First-principles data

formula & space group & method & remark & result \\
\hline
Sr$_2$Ru$_3$O$_{10}$ & P$\bar{1}$ & r2SCAN meta-GGA & - & total magnetic moment per formula unit 0.00 μB \\
Fe$_7$Sn$_7$F$_{34}$ & C2/m & DFT-LDA & not the ground state & net moment 34.00 μB/formula unit \\
LaTiAs2 & C2/m & r²SCAN+rVV10 & - & net magnetic moment 0.00 μB per formula unit \\
NaZrS2 & P-3m1 & r2SCAN meta-GGA & - & net moment per formula unit 0.00 μB \\
LaAcTh$_4$ & P$\bar{3}$m1 & r²SCAN+rVV10 & - & total magnetic moment per formula unit 0.00 μB \\
CoNi$_4$Pt & Imma & r2SCAN meta-GGA & - & total magnetic moment 5.23 μB/formula unit \\
CoNi$_2$ & C2/m & r2SCAN meta-GGA & - & total spin moment 3.3 μB/formula unit \\
Mo$_3$Mn & Cmmm & DFT-LDA & other calculations of this phase find no net moment & net magnetic moment 1.62 μB per formula unit \\
Na$_2$TlLuO$_4$ & P2/c & r2SCAN meta-GGA & - & magnetic moment 0.00 μB per formula unit \\
Pd$_3$Al$_2$Ge$_4$ & I4/mcm & r2SCAN meta-GGA & - & magnetic moment 0.00 μB per formula unit \\
K$_2$CuP & Cmcm & r²SCAN+rVV10 & - & magnetic moment 0.00 μB/formula unit \\
Tm$_3$Os & Pnma & r²SCAN+rVV10 & 4f moments left out & net moment per formula unit 0.00 μB \\